crystal & symmetry & case & functional & largest local spin magnetic moment μ_spin [μ_B] \\
\hline
FeCo3Al2 & P4/mmm, #123 & Ni-for-Co substitution (8-fold site), sublattice concentration 1/12 & HSEsol & 3.227 \\